Computed values

compound	symmetry	theory	result
MgV2O4	P1	r2SCAN+U	cell volume (14 atoms) 149.4 Å³
Ru2Ir3Be4Si	R-3m	r2SCAN	volume of the conventional unit cell (hexagonal axes) 333.3 Å³; number of atoms in the cell 30; volume per atom 11.11 Å³
SrPbMn2Si2O9	Pca2_1	r2SCAN+U	cell volume V 768.0 Å³; number of formula units Z 4
pre-perovskite lead(II) titanate	-	HSE06	unit cell volume 591.6 Å³; number of atoms in the cell 40